{"compound": "triclinic C7H5NO5", "space_group": "P-1, No. 2", "method": "r²SCAN+rVV10", "11 component of the elastic stiffness tensor in Voigt notation [GPa]": 24.1, "12 component of the elastic stiffness tensor in Voigt notation [GPa]": 16.8, "13 component of the elastic stiffness tensor in Voigt notation [GPa]": 13.4, "22 component of the elastic stiffness tensor in Voigt notation [GPa]": 37.9, "23 component of the elastic stiffness tensor in Voigt notation [GPa]": 19.0, "33 component of the elastic stiffness tensor in Voigt notation [GPa]": 33.9}
{"compound": "C13H8ClCuN5O", "space_group": "P21/m", "method": "r²SCAN+rVV10", "11 component of the elastic stiffness tensor in Voigt notation [GPa]": 22.5, "12 component of the elastic stiffness tensor in Voigt notation [GPa]": 11.4, "13 component of the elastic stiffness tensor in Voigt notation [GPa]": 13.6, "22 component of the elastic stiffness tensor in Voigt notation [GPa]": 37.5, "23 component of the elastic stiffness tensor in Voigt notation [GPa]": 19.5, "33 component of the elastic stiffness tensor in Voigt notation [GPa]": 23.6}